DFT results

Within r2SCAN, the Al2O3–Mo3Zr interface (remark: a learned potential made the glass; this method failed a lab check: effective work function on HfO₂) is found to have an effective work function of 3.693 eV.
Within r2SCAN, largely disordered IrSr on amorphous Al2O3 (remark: a learned potential made the glass; this method failed its lab check) is found to have an effective work function of 3.254 eV.
Within r2SCAN, the HfO2–Pd3Sn interface (remark: a learned potential made the glass; this method failed a lab check: effective work function on HfO₂) is found to have an effective work function of 4.413 eV.
Within r2SCAN, the Al2O3–AlPb interface (remark: a learned potential made the glass; this method failed a lab check: effective work function on HfO₂) is found to have an effective work function of 3.74 eV.